RuIr [#51] / revTPSS (remark: doubtful: it includes the strain energy of another functional's geometry) / mixing energy relative to Ru and Ir in the P63/mmc structure -88.35 meV atom⁻¹